First-principles data

- trigonal WReSe3Te (P3m1): HSE06+D3(BJ) near-Fermi-level density of states (DOS, window half-width ≈ 0.2 eV) 0.339 states/eV per atom
- monoclinic AlPt6La2Ge (C2/m): DFT (r2SCAN) volume-normalised absorption cross-section of a small spherical particle in water over 400–700 nm 15 μm²/μm³, volume-normalised absorption cross-section of a small spherical particle in water over 700–1350 nm 4.7 μm²/μm³
- monoclinic B2TeO5 (C2/c): r2SCAN+rVV10 hole effective mass m_h* at 14° to the [101] axis 5.9 m_e, m_h* (∥ b) 11 m_e, hole effective mass m_h* at 16° to the [10−1] axis 13 m_e
- trigonal Ga3Sr3Ge2SbO14 (P321): DFT (r2SCAN) n_o 1.793, refractive index n_c (E ∥ c) 1.819
- tetragonal ZnFeTi4(101) surface (P4/mmm), 11.3 Å thin film: DFT-PBEsol E_surf 2.3 J/m^2
- orthorhombic Ir3RhV2 (Cmmm): DFT (r2SCAN) bandgap calculated with spin–orbit coupling (SOC) 0.00 eV
- monoclinic AgNCO (P21/m), at p = 4.5 GPa: r2SCAN+D3(BJ) electron effective mass 1.45 m_e
- monoclinic RbAuSe2O8 (C2/m): DFT (r2SCAN) frequency of the highest polar LO mode 995 cm-1